DFT results

We ran r2SCAN+rVV10 on TiU3Rb3S8 (R-3m) and found that its Ti–S nearest-neighbor distance is 2.61 angstrom, its U–S nearest-neighbor distance is 2.75 angstrom and its Rb–S nearest-neighbor distance is 3.28 angstrom.

We ran r2SCAN on ZnNi3Si2 (P1) and found that its Ni–Si nearest-neighbor distance is 2.22 angstrom and its Ni–Zn nearest-neighbor distance is 2.39 angstrom.

When ScPdBaTe3 (P21/m) is calculated with r2SCAN+rVV10, the Pd–Te nearest-neighbor distance is 2.65 angstrom, the Sc–Te nearest-neighbor distance is 2.89 angstrom and the Ba–Te nearest-neighbor distance is 3.45 angstrom.

When Mg3Tl4Cl10 (I4/mmm) is calculated with r2SCAN+rVV10, the Mg–Cl nearest-neighbor distance is 2.45 angstrom and the Tl–Cl nearest-neighbor distance is 3.14 angstrom.

We ran r2SCAN on SrBeNpN3 (P21/m) and found that its Be–N nearest-neighbor distance is 1.66 angstrom, its Np–N nearest-neighbor distance is 2.09 angstrom and its Sr–N nearest-neighbor distance is 2.65 angstrom.

When BaSe3 (P4mm) is calculated with r2SCAN+rVV10, the nearest-neighbour Se–Se distance is 2.65 angstrom and the Ba–Se nearest-neighbor distance is 3.37 angstrom.

We ran r2SCAN on K4HF3 (Pm-3m) and found that its K–F nearest-neighbor distance is 2.69 angstrom and its K–H nearest-neighbor distance is 2.69 angstrom.

We ran r2SCAN on Sr4Ba11 (P42/mnm) and found that its nearest-neighbour Ba–Ba distance is 4.02 angstrom, its nearest-neighbour Sr–Sr distance is 4.15 angstrom and its Ba–Sr nearest-neighbor distance is 4.30 angstrom.

We ran r2SCAN on InAg2La (Fm-3m) and found that its Ag–In nearest-neighbor distance is 3.12 angstrom and its La–Ag nearest-neighbor distance is 3.12 angstrom.

We ran r2SCAN+rVV10 on Ta2NiS5 (Cmcm) and found that its Ni–S nearest-neighbor distance is 2.21 angstrom and its Ta–S nearest-neighbor distance is 2.42 angstrom.

We ran r2SCAN on AgPd4Mg3 (R-3m) and found that its Mg–Pd nearest-neighbor distance is 2.66 angstrom and its Pd–Ag nearest-neighbor distance is 2.76 angstrom.

When ZrSc2S (R3m) is calculated with r2SCAN, the Sc–S nearest-neighbor distance is 2.56 angstrom and the Sc–Zr nearest-neighbor distance is 3.21 angstrom.

When filled skutterudite Fe4SrSb12 is calculated with r2SCAN, the Fe–Sb nearest-neighbor distance is 2.58 angstrom and the Sr–Sb nearest-neighbor distance is 3.45 angstrom.

We ran r2SCAN on Mg3(SO4)2(OH)2 (P43212) and found that its H–O nearest-neighbor distance is 0.97 angstrom, its S–O nearest-neighbor distance is 1.46 angstrom and its Mg–O nearest-neighbor distance is 2.02 angstrom.

We ran r2SCAN on ordered K2Mg0.5Zn0.5Sn (C2/m) and found that its Zn–Sn nearest-neighbor distance is 2.60 angstrom, its Mg–Sn nearest-neighbor distance is 2.77 angstrom and its K–Sn nearest-neighbor distance is 3.73 angstrom.

We ran r2SCAN+U on Ti13Mg5O30 (Cm) and found that its Ti–O nearest-neighbor distance is 1.80 angstrom and its Mg–O nearest-neighbor distance is 1.98 angstrom.

When Tl2CsBr2Cl (I4/mmm) is calculated with r2SCAN+rVV10, the Tl–Br nearest-neighbor distance is 3.22 angstrom, the Tl–Cl nearest-neighbor distance is 3.31 angstrom and the Cs–Cl nearest-neighbor distance is 3.35 angstrom.

We ran r2SCAN on La2Au4SnBi (P-3m1) and found that its nearest-neighbour Au–Au distance is 2.87 angstrom, its Au–Sn nearest-neighbor distance is 2.94 angstrom, its Au–Bi nearest-neighbor distance is 3.01 angstrom and its La–Au nearest-neighbor distance is 3.10 angstrom.

We ran r2SCAN+rVV10 on LaFrTe4 (P4/nbm) and found that its nearest-neighbour Te–Te distance is 2.79 angstrom, its La–Te nearest-neighbor distance is 3.33 angstrom and its Fr–Te nearest-neighbor distance is 3.99 angstrom.

When AgSbS3 (R-3) is calculated with r2SCAN+rVV10, the Ag–S nearest-neighbor distance is 2.43 angstrom and the Sb–S nearest-neighbor distance is 2.53 angstrom.

When AgAuSe2 (C2/m) is calculated with r2SCAN, the Au–Se nearest-neighbor distance is 2.51 angstrom and the Ag–Se nearest-neighbor distance is 2.56 angstrom.

When K2PdS4C4N4 (P21/c) is calculated with r2SCAN, the C–N nearest-neighbor distance is 1.17 angstrom, the C–S nearest-neighbor distance is 1.65 angstrom, the Pd–S nearest-neighbor distance is 2.34 angstrom and the K–N nearest-neighbor distance is 2.78 angstrom.

When Cu2PdTe4 (Imma) is calculated with r2SCAN, the Cu–Te nearest-neighbor distance is 2.53 angstrom and the Pd–Te nearest-neighbor distance is 2.70 angstrom.

We ran r2SCAN+U on InFeCaO4 (Cmcm) and found that its Fe–O nearest-neighbor distance is 1.87 angstrom, its In–O nearest-neighbor distance is 2.04 angstrom and its Ca–O nearest-neighbor distance is 2.34 angstrom.